DFT results

Crystal & Symmetry & System & Functional & Remark & Result & measured \\
\hline
CaRhNiSi2 & I-4m2, No. 119 & +2.4% uniaxial strain along [110] & SevenNet-l3i5 (machine-learned potential) & - & softest optical mode frequency at q = 0 (negative if unstable) 123.5 cm^-1 & - \\
Pd4Ni & Immm, No. 71 & on the lattice of Rh4Ni & r2SCAN & doubtful: the result may have an error that comes from the set-up or the analysis & softest optical mode frequency at q = 0 (negative if unstable) -230.8 cm^-1 & - \\
ordered Sr0.5Ca0.5I2 & P2/m, No. 10 & -2% biaxial strain in the (100) plane & rVV10 & - & softest optical mode frequency at q = 0 (negative if unstable) 40.12 cm^-1 & - \\
Zn3HfTi2N6 & C2/m, No. 12 & - & HSE06 & - & softest optical mode frequency at q = 0 (negative if unstable) -108.5 cm^-1 & - \\
C & Fd-3m & +1.5% shear strain between [110] and [001] & PBEsol & - & softest optical mode frequency at q = 0 (negative if unstable) 1287 cm^-1; κl,avg (300 K) 2334 W/m-K; average κL at 300 K (isotopically pure) 3231 W/m-K & unstrained C (diamond, Fd-3m): thermal conductivity = 2000 W/(m K) (293 K) \\
TaFePtPd & I-4m2 & -2% biaxial strain in the (001) plane & r2SCAN & - & softest optical mode frequency at q = 0 (negative if unstable) 121.8 cm^-1 & - \\
ordered Ga0.25Al0.75As0.25Sb0.75 & Amm2, No. 38 & at 1 GPa & N12 & - & softest optical mode frequency at q = 0 (negative if unstable) 47.59 cm^-1 & - \\
Ca2LaLu & P4mm, No. 99 & - & PET-OMat-S (machine-learned potential) & - & softest optical mode frequency at q = 0 (negative if unstable) 76.51 cm^-1 & - \\
K2CaMgAs2 & P-4m2, No. 115 & - & r2SCAN & - & softest optical mode frequency at q = 0 (negative if unstable) 77.52 cm^-1; κl,avg (300 K) 1.720 W/m-K; lattice thermal conductivity κ⊥ (normal to c) at 300 K 1.964 W/m-K; lattice thermal conductivity parallel to c (300 K) 1.230 W/m-K; average κL at 300 K (isotopically pure) 1.731 W/m-K & - \\
anosovite-type tritantalum pentanitride & - & +2.25% biaxial strain in the (010) plane & r2SCAN & - & softest optical mode frequency at q = 0 (negative if unstable) 76.59 cm^-1; κl,avg (300 K) 8.274 W/m-K; average κL at 300 K (isotopically pure) 8.274 W/m-K & - \\
4H-carborundum & - & at 10 GPa & r2SCAN & - & softest optical mode frequency at q = 0 (negative if unstable) 200.6 cm^-1; κl,avg (300 K) 542.8 W/m-K; lattice thermal conductivity κ⊥ (normal to c) at 300 K 580.4 W/m-K; lattice thermal conductivity parallel to c (300 K) 467.6 W/m-K; average κL at 300 K (isotopically pure) 627.6 W/m-K & SiC (4H, P63mc) at ambient pressure: thermal conductivity = 4.9 W/(cm K) (298 K, high purity), thermal conductivity = 471 W/(m K) (single crystal, in the basal plane, 300 K, semi-insulating), thermal conductivity = 345 W/(m K) (single crystal, along c, 300 K, semi-insulating) \\
Mg2CdSc6In3 & C2/m, No. 12 & +1.2% biaxial strain in the (100) plane & r2SCAN & - & softest optical mode frequency at q = 0 (negative if unstable) 52.84 cm^-1 & - \\
MgLu3N & Pm-3m, No. 221 & - & LDA & - & softest optical mode frequency at q = 0 (negative if unstable) 91.44 cm^-1 & - \\
ordered In0.25Ga0.5Al0.25Sb & P-42m, No. 111 & +2% biaxial strain in the (001) plane & SevenNet-l3i5 (machine-learned potential) & - & softest optical mode frequency at q = 0 (negative if unstable) 46.37 cm^-1 & - \\
RhPt3 & Pm-3m, No. 221 & - & PET-OMat-S (machine-learned potential) & - & softest optical mode frequency at q = 0 (negative if unstable) 117.5 cm^-1 & - \\
ordered In0.25Ga0.5Al0.25As & I-42m, No. 121 & - & r2SCAN & - & softest optical mode frequency at q = 0 (negative if unstable) 73.44 cm^-1 & - \\